With rVV10, we obtain for orthorhombic ZnNiLa2 in Amm2 an average DOS within approximately ±0.2 eV of the Fermi level of 1.073 states/eV per atom and a Fermi velocity averaged over the Fermi surface of 2.304 10⁵ m/s.
With HSE12s, we obtain for C40 TaGe2 an average DOS within approximately ±0.2 eV of the Fermi level of 0.314 states/eV per atom.
With LDA, we obtain for monoclinic VTiSi2 in P2/m an average DOS within approximately ±0.2 eV of the Fermi level of 0.733 states/eV per atom and a Fermi velocity averaged over the Fermi surface of 3.349 10⁵ m/s.
Calculations on a thin film exposing the (110) face of InAuMgCa (about 12 Å thick, orientation given in the ordered crystal's axes, with cadmium in place of the outermost indium) with r2SCAN (remark: doubtful) yield an average DOS within approximately ±0.2 eV of the Fermi level of 0.557 states/eV per atom.
With MS-B86bl, we obtain for ErPdBi in F-43m an average DOS within approximately ±0.2 eV of the Fermi level of 2.657 states/eV per atom, a Fermi velocity averaged over the Fermi surface of 0.507 10⁵ m/s, a spin polarization near E_F of -94.21 % and a maximum local spin moment of 2.718 μ_B.
Calculations on rhombohedral TaO in R-3m (external pressure of 8 GPa) with LDA yield an average DOS within approximately ±0.2 eV of the Fermi level of 0.398 states/eV per atom and a Fermi velocity averaged over the Fermi surface of 8.315 10⁵ m/s.
Calculations on orthorhombic Au2Mo in Immm with LDA yield an average DOS within approximately ±0.2 eV of the Fermi level of 1.261 states/eV per atom and a Fermi velocity averaged over the Fermi surface of 2.687 10⁵ m/s.
Calculations on antiperovskite AlLa3C with HSE06 yield an average DOS within approximately ±0.2 eV of the Fermi level of 0.463 states/eV per atom.
Calculations on orthorhombic ordered Sn0.6Ge0.4 in Imm2 with r2SCAN yield an average DOS within approximately ±0.2 eV of the Fermi level of 0.065 states/eV per atom.
Calculations on a monoclinic SnCuBa(110) slab in C2/m (12.4 Å thick film) with HSE06 yield an average DOS within approximately ±0.2 eV of the Fermi level of 0.458 states/eV per atom.
Calculations on orthorhombic Cu2PbO3 in Cmmm (using the CaCu2O3 cell parameters) with HSE06 yield an average DOS within approximately ±0.2 eV of the Fermi level of 0.224 states/eV per atom.
With r2SCAN+SOC, we obtain for cubic AlCuPt in F-43m an average DOS within approximately ±0.2 eV of the Fermi level of 0.339 states/eV per atom and a Fermi velocity averaged over the Fermi surface of 8.743 10⁵ m/s.
With WC, we obtain for cubic In2Au in Fm-3m (-1.5% uniaxial deformation along [111]) an average DOS within approximately ±0.2 eV of the Fermi level of 0.347 states/eV per atom and a Fermi velocity averaged over the Fermi surface of 11.39 10⁵ m/s.
With r2SCAN, we obtain for an orthorhombic NiBaSi(001) slab in Cmce (7.5 Å thick film) an average DOS within approximately ±0.2 eV of the Fermi level of 0.708 states/eV per atom.
Calculations on MgSc2N in P63/mmc with PBEsol yield an average DOS within approximately ±0.2 eV of the Fermi level of 0.981 states/eV per atom.
With vdW-DF3-opt1, we obtain for trigonal Nb3TiC2P2 in P3m1 an average DOS within approximately ±0.2 eV of the Fermi level of 0.275 states/eV per atom.
Calculations on a thin film exposing the (110) face of GaZnSc2 (approximately 9 Å thick) with PBEsol yield an average DOS within approximately ±0.2 eV of the Fermi level of 0.914 states/eV per atom.
Calculations on cubic Ba2P in Fm-3m with r2SCAN-L yield an average DOS within approximately ±0.2 eV of the Fermi level of 0.655 states/eV per atom and a Fermi velocity averaged over the Fermi surface of 3.722 10⁵ m/s.
With r2SCAN+SOC, we obtain for rhombohedral ZnSn3Te4 in R-3m an average DOS within approximately ±0.2 eV of the Fermi level of 0.147 states/eV per atom.
Calculations on monoclinic AgAuSb4 in P2/m with PBEsol yield an average DOS within approximately ±0.2 eV of the Fermi level of 0.545 states/eV per atom.
With PBEsol, we obtain for hexagonal Al2GaC in P63/mmc an average DOS within approximately ±0.2 eV of the Fermi level of 0.218 states/eV per atom, a Voigt–Reuss–Hill shear modulus of 54.38 GPa, a VRH Young's modulus of 140.2 GPa, a single-crystal elastic constant C11 of 256.5 GPa, a single-crystal elastic constant C12 of 67.39 GPa and a single-crystal elastic constant C13 of 32.36 GPa.
With HSE06, we obtain for monoclinic AlAg in P21/m an average DOS within approximately ±0.2 eV of the Fermi level of 0.217 states/eV per atom.
With HSE06, we obtain for trigonal Ni2TaLaGe2 in P-3m1 an average DOS within approximately ±0.2 eV of the Fermi level of 0.493 states/eV per atom.
Calculations on monoclinic NiCoZr2Si2 in C2/m (under uniaxial strain of +1.5% in the [100] direction, other dimensions fixed) with r2SCAN+SOC yield an average DOS within approximately ±0.2 eV of the Fermi level of 0.546 states/eV per atom.